Simulation summary

- NbB6 (space group R-3m, #166): r2SCAN, harmonic, at constant volume C_V(298 K) from r2SCAN harmonic phonons 95.2 J/(mol K)
- NiCoFeV (space group Pmmm, #47): r²SCAN formation energy relative to the convex hull 83 meV per atom, cohesive energy 4.81 eV/atom, electronic DOS g(E_F) 0.44 per eV per atom, bare linear specific-heat coefficient γ_b 4.16 mJ/(mol K²), mass per unit volume 8.25 g/cm^3
- Zn2Au2Pd (space group R-3m, #166): r²SCAN formation energy relative to the convex hull 16 meV per atom, cohesive energy 3.11 eV/atom, electronic DOS g(E_F) 0.21 per eV per atom, bare linear specific-heat coefficient γ_b 2.45 mJ/(mol K²), mass per unit volume 13.57 g/cm^3, formation energy per atom including spin-orbit coupling -0.336 eV/atom
- TiHf2Se4Te2 (space group P3m1, #156): PBEsol+DMFT Sommerfeld coefficient γ 5.265 mJ/(mol K²)